Simulation summary

[r2SCAN meta-GGA] HfNb4Ir5 (space group P4/mmm, tetragonal): bulk modulus K = 264 GPa